Q: What does r2SCAN give for Mg3SnSeTe3 in R3m?
A: The unit-cell volume (hexagonal axes, 24 atoms) is 637.4 Å³.

Q: What does SCAN give for AlS in I4/mmm?
A: The unit-cell volume is 138.8 Å³ and the number of atoms in the cell is 8.

Q: What does r2SCAN give for Ti2ZnGe3 in Amm2?
A: The unit-cell volume (12 atoms) is 188.2 Å³.

Task: estimate the r2SCAN+D3(BJ) result for PbH3BrClF in Pnma.
Answer: unit-cell volume 588.3 Å³, number of atoms in the cell 28 and volume per atom 21.01 Å³

Q: What does N12-SX give for MgGeSe2 in P-3m1?
A: The unit-cell volume (Z = 1) is 85.88 Å³.

Q: What does PBEsol give for Cu3VS3Te in R3m?
A: The unit-cell volume (hexagonal axes, 24 atoms) is 481.6 Å³ and the volume per atom is 20.07 Å³.

Q: What does SevenNet-l3i5 (machine-learned potential) give for HfSi4C5 in I-4?
A: The unit-cell volume (20 atoms) is 225.7 Å³.

Task: estimate the r2SCAN result for Hg6TeSe5 in P1.
Answer: unit-cell volume 346.5 Å³, number of atoms in the cell 12 and volume per atom 28.87 Å³

Task: estimate the LDA result for InGaMgO4 in Imma.
Answer: unit-cell volume 321.9 Å³, number of atoms in the cell 28 and volume per atom 11.50 Å³

Task: estimate the r2SCAN result for YGeTaO6 in P-31c.
Answer: unit-cell volume 219.3 Å³, number of atoms in the cell 18 and volume per atom 12.18 Å³

Q: What does MACE-MPA-0 (machine-learned potential) give for rhombohedral perovskite LaAlO3?
A: The unit-cell volume (hexagonal axes, 30 atoms) is 335.2 Å³.

Task: estimate the r2SCAN+rVV10 result for AgCd2InS4 in I-4.
Answer: unit-cell volume 393.9 Å³, number of formula units Z 2 and volume per atom 24.62 Å³

Q: What does r2SCAN give for MnPt4CuGa2 in P4/mmm?
A: The unit-cell volume (8 atoms) is 115.0 Å³.

Task: estimate the r2SCAN result for V3MoN4 in P63/mmc.
Answer: unit-cell volume (Z = 2) 144.2 Å³

Task: estimate the r2SCAN result for Ba7SiN6 in Pbcn.
Answer: unit-cell volume 1205 Å³ and number of atoms in the cell 56

Task: estimate the r2SCAN result for Ag2InS3 in Fdd2.
Answer: unit-cell volume (96 atoms) 2295 Å³ and volume per atom 23.91 Å³